crystal, symmetry, functional, remark, energy of mixing from ZrSnS4 and HfSnS4 in the Imma structure [meV/atom]
ordered Hf₀.₅Zr₀.₅SnS₄, No. 12, rSCAN, doubtful: it includes the strain energy of another functional's geometry, 0.134